{"formula": "tetragonal BiOS", "sg": "I4/mmm", "xc": "HSE06 with spin–orbit coupling", "undoped Seebeck coefficient (600 K) [μV/K]": -118, "undoped Seebeck coefficient (900 K) [μV/K]": -86}
{"formula": "tetragonal MoGa2O6", "sg": "P42/mnm", "xc": "r2SCAN with spin–orbit coupling", "remark": "The undoped crystal's own electrons and holes change the coefficient by 10 μV/K or more up to 10¹⁸ per cm³ at 900 K, and the second set's often at heavier doping and lower temperature too. Those values hang on the gap, and on giving electrons and holes the same relaxation time. r2SCAN usually makes a gap too narrow. HSE06 gives these bands a gap of 2.00 eV", "undoped Seebeck coefficient (c, 600 K) [μV/K]": -704, "undoped Seebeck coefficient (c, 900 K) [μV/K]": -516}
{"formula": "orthorhombic Rh2CaB2", "sg": "Fddd", "xc": "HSE06 with spin–orbit coupling", "undoped Seebeck coefficient (c, 300 K) [μV/K]": 27, "undoped Seebeck coefficient (c, 600 K) [μV/K]": 48, "undoped Seebeck coefficient (c, 900 K) [μV/K]": 62}
{"formula": "triclinic ordered CuIn0.5Al0.5Se0.5S1.5", "sg": "P1", "xc": "r2SCAN with spin–orbit coupling", "remark": "The undoped crystal's own electrons and holes change the coefficient by 10 μV/K or more up to 10¹⁸ per cm³ at 900 K, and the second set's often at heavier doping and lower temperature too. Those values hang on the gap, and on giving electrons and holes the same relaxation time. r2SCAN usually makes a gap too narrow. HSE06 gives these bands a gap of 1.87 eV", "undoped Seebeck coefficient (600 K) [μV/K]": -639, "undoped Seebeck coefficient (900 K) [μV/K]": -436}
{"formula": "orthorhombic SnCu2O3", "sg": "Imm2", "xc": "r2SCAN with spin–orbit coupling", "remark": "The undoped crystal's own electrons and holes change the coefficient by 10 μV/K or more up to 10²¹ per cm³ at 300 K, up to 10²¹ at 600 K and up to 10²¹ at 900 K, and the second set's often at heavier doping and lower temperature too. Those values, of which some even have their sign reversed, hang on the overlap, and on giving electrons and holes the same relaxation time. r2SCAN can close a real gap. HSE06 gives these bands no gap", "undoped Seebeck coefficient (300 K) [μV/K]": -14, "undoped Seebeck coefficient (600 K) [μV/K]": -15, "undoped Seebeck coefficient (900 K) [μV/K]": -26}
{"formula": "monoclinic CrYLaN4", "sg": "P21/m", "xc": "r2SCAN with spin–orbit coupling", "undoped Seebeck coefficient (900 K) [μV/K]": -131}
{"formula": "YMgGa", "sg": "P-62m", "xc": "r2SCAN with spin–orbit coupling", "remark": "The undoped crystal's own electrons and holes change the coefficient by 10 μV/K or more up to 10²⁰ per cm³ at 300 K, up to 10²¹ at 600 K and up to 10²¹ at 900 K, and the second set's often at heavier doping and lower temperature too. Those values, of which some even have their sign reversed, hang on the overlap, and on giving electrons and holes the same relaxation time. r2SCAN can close a real gap. HSE06 gives these bands no gap", "undoped Seebeck coefficient (300 K) [μV/K]": -16, "undoped Seebeck coefficient (600 K) [μV/K]": -30, "undoped Seebeck coefficient (900 K) [μV/K]": -29}
{"formula": "rhombohedral Bi2TeI", "sg": "R-3m", "xc": "HSE06 with spin–orbit coupling", "undoped Seebeck coefficient (300 K) [μV/K]": 9, "undoped Seebeck coefficient (600 K) [μV/K]": 12, "undoped Seebeck coefficient (900 K) [μV/K]": 10}
{"formula": "tetragonal Cu2BaO2", "sg": "I41/amd", "xc": "r2SCAN with spin–orbit coupling", "undoped Seebeck coefficient (900 K) [μV/K]": -767}
{"formula": "orthorhombic selenium", "sg": "C2221", "xc": "HSE06 with spin–orbit coupling", "undoped Seebeck coefficient (c, 900 K) [μV/K]": -378}
{"formula": "monoclinic GaInZnTe2Se2", "sg": "C2", "xc": "HSE06 with spin–orbit coupling", "undoped Seebeck coefficient (900 K) [μV/K]": -413}
{"formula": "orthorhombic SrLiSb", "sg": "Pnma", "xc": "r2SCAN with spin–orbit coupling", "remark": "The undoped crystal's own electrons and holes change the coefficient by 10 μV/K or more up to 10¹⁸ per cm³ at 900 K, and the second set's often at heavier doping and lower temperature too. Those values hang on the gap, and on giving electrons and holes the same relaxation time. r2SCAN usually makes a gap too narrow. HSE06 gives these bands a gap of 1.01 eV", "undoped Seebeck coefficient (a, 600 K) [μV/K]": 455, "undoped Seebeck coefficient (a, 900 K) [μV/K]": 280, "undoped Seebeck coefficient (b, 600 K) [μV/K]": -389, "undoped Seebeck coefficient (b, 900 K) [μV/K]": -244, "undoped Seebeck coefficient (c, 600 K) [μV/K]": 274}
{"formula": "monoclinic KC3O4N3", "sg": "C2/m", "xc": "r2SCAN with spin–orbit coupling", "remark": "The undoped crystal's own electrons and holes change the coefficient by 10 μV/K or more up to 10¹⁸ per cm³ at 900 K, and the second set's often at heavier doping and lower temperature too. Those values hang on the gap, and on giving electrons and holes the same relaxation time. r2SCAN usually makes a gap too narrow. HSE06 gives these bands a gap of 1.61 eV", "undoped Seebeck coefficient (best conducting, 600 K) [μV/K]": -183, "undoped Seebeck coefficient (best conducting, 900 K) [μV/K]": -126, "undoped Seebeck coefficient (second, 600 K) [μV/K]": 683, "undoped Seebeck coefficient (second, 900 K) [μV/K]": 540, "undoped Seebeck coefficient (third, 600 K) [μV/K]": 115, "undoped Seebeck coefficient (third, 900 K) [μV/K]": 64}
{"formula": "tetragonal ZnNdAsO", "sg": "P4/nmm", "xc": "r2SCAN with spin–orbit coupling", "remark": "The undoped crystal's own electrons and holes change the coefficient by 10 μV/K or more up to 10¹⁸ per cm³ at 900 K, and the second set's often at heavier doping and lower temperature too. Those values hang on the gap, and on giving electrons and holes the same relaxation time. r2SCAN usually makes a gap too narrow. In the DFT code and without spin-orbit coupling, HSE06 gives these bands a gap of 1.61 eV", "undoped Seebeck coefficient (a, 600 K) [μV/K]": -309, "undoped Seebeck coefficient (a, 900 K) [μV/K]": -194, "undoped Seebeck coefficient (c, 600 K) [μV/K]": -434, "undoped Seebeck coefficient (c, 900 K) [μV/K]": -311}
{"formula": "orthorhombic GaSr3P3", "sg": "Cmce", "xc": "HSE06 with spin–orbit coupling", "undoped Seebeck coefficient (a, 900 K) [μV/K]": -336, "undoped Seebeck coefficient (b, 900 K) [μV/K]": -280, "undoped Seebeck coefficient (c, 900 K) [μV/K]": -291}
{"formula": "monoclinic In2Ag2GeSe6", "sg": "Cc", "xc": "r2SCAN with spin–orbit coupling", "remark": "The undoped crystal's own electrons and holes change the coefficient by 10 μV/K or more up to 10¹⁹ per cm³ at 900 K, and the second set's often at heavier doping and lower temperature too. Those values, of which some even have their sign reversed, hang on the gap, and on giving electrons and holes the same relaxation time. r2SCAN usually makes a gap too narrow. HSE06 gives these bands a gap of 1.34 eV", "undoped Seebeck coefficient (600 K) [μV/K]": -558, "undoped Seebeck coefficient (900 K) [μV/K]": -399}
{"formula": "SnSe3", "sg": "P21/m", "xc": "r2SCAN with spin–orbit coupling", "remark": "The undoped crystal's own electrons and holes change the coefficient by 10 μV/K or more up to 10²⁰ per cm³ at 300 K, up to 10²⁰ at 600 K and up to 10²¹ at 900 K, and the second set's often at heavier doping and lower temperature too. Those values hang on the overlap, and on giving electrons and holes the same relaxation time. r2SCAN can close a real gap. HSE06 gives these bands no gap", "undoped Seebeck coefficient (300 K) [μV/K]": 13, "undoped Seebeck coefficient (600 K) [μV/K]": 18, "undoped Seebeck coefficient (900 K) [μV/K]": 18}
{"formula": "monoclinic HfAu2Te3", "sg": "C2/m", "xc": "r2SCAN with spin–orbit coupling", "remark": "The undoped crystal's own electrons and holes change the coefficient by 10 μV/K or more up to 10¹⁹ per cm³ at 600 K and up to 10²⁰ at 900 K, and the second set's often at heavier doping and lower temperature too. Those values, of which some even have their sign reversed, hang on the gap, and on giving electrons and holes the same relaxation time. r2SCAN usually makes a gap too narrow. HSE06 gives these bands a gap of 0.71 eV", "undoped Seebeck coefficient (third, 300 K) [μV/K]": -458, "undoped Seebeck coefficient (third, 600 K) [μV/K]": -218, "undoped Seebeck coefficient (third, 900 K) [μV/K]": -148}
{"formula": "monoclinic AlBa2Te4", "sg": "P21/m", "xc": "HSE06 with spin–orbit coupling", "undoped Seebeck coefficient (third, 300 K) [μV/K]": 37, "undoped Seebeck coefficient (third, 600 K) [μV/K]": 35, "undoped Seebeck coefficient (third, 900 K) [μV/K]": 123}
{"formula": "monoclinic TeSe2", "sg": "C2", "xc": "HSE06 with spin–orbit coupling", "undoped Seebeck coefficient (best conducting, 600 K) [μV/K]": -62, "undoped Seebeck coefficient (best conducting, 900 K) [μV/K]": 74, "undoped Seebeck coefficient (second, 600 K) [μV/K]": -153, "undoped Seebeck coefficient (second, 900 K) [μV/K]": -34, "undoped Seebeck coefficient (third, 600 K) [μV/K]": -172, "undoped Seebeck coefficient (third, 900 K) [μV/K]": -45}
{"formula": "monoclinic Ti2PbO6", "sg": "C2/m", "xc": "r2SCAN with spin–orbit coupling", "remark": "The undoped crystal's own electrons and holes change the coefficient by 10 μV/K or more up to 10¹⁸ per cm³ at 900 K, and the second set's often at heavier doping and lower temperature too. Those values hang on the gap, and on giving electrons and holes the same relaxation time. r2SCAN usually makes a gap too narrow. HSE06 gives these bands a gap of 2.24 eV", "undoped Seebeck coefficient (best conducting, 900 K) [μV/K]": -483, "undoped Seebeck coefficient (second, 900 K) [μV/K]": -468, "undoped Seebeck coefficient (third, 900 K) [μV/K]": -194}
{"formula": "monoclinic Sb2OTe2", "sg": "C2/m", "xc": "r2SCAN with spin–orbit coupling", "remark": "The undoped crystal's own electrons and holes change the coefficient by 10 μV/K or more up to 10¹⁹ per cm³ at 300 K, up to 10²⁰ at 600 K and up to 10²⁰ at 900 K, and the second set's often at heavier doping and lower temperature too. Those values, of which some even have their sign reversed, hang on the gap, and on giving electrons and holes the same relaxation time. r2SCAN usually makes a gap too narrow. HSE06 gives these bands a gap of 0.35 eV", "undoped Seebeck coefficient (best conducting, 300 K) [μV/K]": -428, "undoped Seebeck coefficient (best conducting, 600 K) [μV/K]": -279, "undoped Seebeck coefficient (best conducting, 900 K) [μV/K]": -228, "undoped Seebeck coefficient (second, 300 K) [μV/K]": 391, "undoped Seebeck coefficient (second, 600 K) [μV/K]": 285, "undoped Seebeck coefficient (second, 900 K) [μV/K]": 251}
{"formula": "orthorhombic AuK2P", "sg": "Cmcm", "xc": "HSE06 with spin–orbit coupling", "undoped Seebeck coefficient (900 K) [μV/K]": -681}
{"formula": "cubic RhPSe", "sg": "P213", "xc": "HSE06 with spin–orbit coupling", "undoped Seebeck coefficient (900 K) [μV/K]": 604}